Calculated properties

| Formula | Space group | Method | Remark | Result | expt. |
|---|---|---|---|---|---|
| Y₃Fe₆Co₂Ni | R-3m | r²SCAN | - | relative change in magnetic moment per unit volumetric strain, (dM/M)/(dV/V) 0.67; bulk modulus under hydrostatic loading 114 GPa | - |
| Ba6In5 | Immm | r²SCAN | - | relative change in magnetic moment per unit volumetric strain, (dM/M)/(dV/V) 2.15; bulk modulus under hydrostatic loading 19.3 GPa | - |
| CrMnIr₆ | P-6m2 | r²SCAN | - | relative change in magnetic moment per unit volumetric strain, (dM/M)/(dV/V) 2.59; bulk modulus under hydrostatic loading 293 GPa | - |
| Ti₄Co₅Ga | P4/mmm | r²SCAN | - | relative change in magnetic moment per unit volumetric strain, (dM/M)/(dV/V) 2.11; bulk modulus under hydrostatic loading 164 GPa | - |
| Ho₅Co₂Bi | I4/mcm | r²SCAN | 4f moments left out | relative change in magnetic moment per unit volumetric strain, (dM/M)/(dV/V) 2.61; bulk modulus under hydrostatic loading 57.0 GPa | - |
| Sc2AgAl3 | Fmmm | r²SCAN | - | relative change in magnetic moment per unit volumetric strain, (dM/M)/(dV/V) -1.13; bulk modulus under hydrostatic loading 87.1 GPa | - |
| Heusler Zr₂TiAl | - | r²SCAN | - | relative change in magnetic moment per unit volumetric strain, (dM/M)/(dV/V) 0.70; bulk modulus under hydrostatic loading 103 GPa | - |
| SrNi | P6₃/mmc | r2SCAN+rVV10 | - | relative change in magnetic moment per unit volumetric strain, (dM/M)/(dV/V) 3.28; bulk modulus under hydrostatic loading 28.2 GPa | - |
| Ca6RuTe2 | P-62m | r2SCAN+rVV10 | - | relative change in magnetic moment per unit volumetric strain, (dM/M)/(dV/V) 1.89; bulk modulus under hydrostatic loading 36.8 GPa | - |
| La₂PdO₅ | I4/m | r²SCAN | - | relative change in magnetic moment per unit volumetric strain, (dM/M)/(dV/V) 0.08; bulk modulus under hydrostatic loading 125 GPa | - |
| LuNi5 | P6/mmm | r²SCAN | - | relative change in magnetic moment per unit volumetric strain, (dM/M)/(dV/V) 1.25; bulk modulus under hydrostatic loading 172 GPa | - |
| CrS2 | P-3m1 | r2SCAN+rVV10 | - | relative change in magnetic moment per unit volumetric strain, (dM/M)/(dV/V) 0.44; bulk modulus under hydrostatic loading 51.5 GPa | - |
| Sr₄LaTi₅O₁₅ | C2/m | r2SCAN+U | - | relative change in magnetic moment per unit volumetric strain, (dM/M)/(dV/V) 2.38; bulk modulus under hydrostatic loading 189 GPa | - |
| DyCo₁₂B₆ | R-3m | r²SCAN | 4f moments left out | relative change in magnetic moment per unit volumetric strain, (dM/M)/(dV/V) 1.69; bulk modulus under hydrostatic loading 221 GPa | - |
| LaTaSi | P4/nmm | r²SCAN | - | relative change in magnetic moment per unit volumetric strain, (dM/M)/(dV/V) 1.07; bulk modulus under hydrostatic loading 69.5 GPa | - |
| MgPt₃(SO₄)₆ | R3 | r²SCAN | - | relative change in magnetic moment per unit volumetric strain, (dM/M)/(dV/V) -0.03; bulk modulus under hydrostatic loading 50.6 GPa | - |
| La₂CoGeO₆ | P2₁/c | r2SCAN+U | - | relative change in magnetic moment per unit volumetric strain, (dM/M)/(dV/V) 0.02; bulk modulus under hydrostatic loading 164 GPa | - |
| FeRuP₂ | P2₁/m | r²SCAN | - | relative change in magnetic moment per unit volumetric strain, (dM/M)/(dV/V) 7.24; bulk modulus under hydrostatic loading 177 GPa | - |
| Gd₅Sb₃ | P6₃/mcm | r2SCAN+rVV10 | - | relative change in magnetic moment per unit volumetric strain, (dM/M)/(dV/V) 0.10; bulk modulus under hydrostatic loading 66.8 GPa | - |
| MnRhAs | Pnma | r²SCAN | - | relative change in magnetic moment per unit volumetric strain, (dM/M)/(dV/V) 0.56 | - |
| Ti₃Rh₃Ga₂ | R3m | r²SCAN | - | relative change in magnetic moment per unit volumetric strain, (dM/M)/(dV/V) 0.43; bulk modulus under hydrostatic loading 183 GPa | - |
| five-layered modulated Ni₂MnGa martensite | C2/m | r²SCAN | - | relative change in magnetic moment per unit volumetric strain, (dM/M)/(dV/V) 0.48; bulk modulus under hydrostatic loading 167 GPa | Ni2MnGa (L2_1, Fm-3m): bulk modulus 146 GPa |
| Rb₃PbCe₂S₆ | C2/m | r2SCAN+rVV10 | - | relative change in magnetic moment per unit volumetric strain, (dM/M)/(dV/V) 0.31; bulk modulus under hydrostatic loading 42.4 GPa | - |
| CaLa₅Y₆ | C2/m | r²SCAN | - | relative change in magnetic moment per unit volumetric strain, (dM/M)/(dV/V) 1.54; bulk modulus under hydrostatic loading 29.9 GPa | - |
| ScCoZn | Imma | r²SCAN | - | relative change in magnetic moment per unit volumetric strain, (dM/M)/(dV/V) 1.11; bulk modulus under hydrostatic loading 110 GPa | - |
| Ni₂Pt | Immm | r²SCAN | - | relative change in magnetic moment per unit volumetric strain, (dM/M)/(dV/V) 0.88; bulk modulus under hydrostatic loading 225 GPa | - |
| TiMn₂Co₅ | I4/mmm | r²SCAN | - | relative change in magnetic moment per unit volumetric strain, (dM/M)/(dV/V) 0.98; bulk modulus under hydrostatic loading 152 GPa | - |
| ordered Ta₀.₅Nb₀.₅Mn₂ | F-43m | r²SCAN | - | relative change in magnetic moment per unit volumetric strain, (dM/M)/(dV/V) 2.87; bulk modulus under hydrostatic loading 111 GPa | - |
| Hf6CrSn2 | P-62m | r²SCAN | - | relative change in magnetic moment per unit volumetric strain, (dM/M)/(dV/V) 2.21; bulk modulus under hydrostatic loading 110 GPa | - |
| Sr₃La₂Co₄FeO₁₅ | P1 | r2SCAN+U | - | relative change in magnetic moment per unit volumetric strain, (dM/M)/(dV/V) 0.49; bulk modulus under hydrostatic loading 157 GPa | - |
| Nb₃Fe | Pm-3n | r²SCAN | - | relative change in magnetic moment per unit volumetric strain, (dM/M)/(dV/V) 1.57; bulk modulus under hydrostatic loading 172 GPa | - |
| MnPd₆As | P4/mmm | r²SCAN | - | relative change in magnetic moment per unit volumetric strain, (dM/M)/(dV/V) 0.12; bulk modulus under hydrostatic loading 167 GPa | - |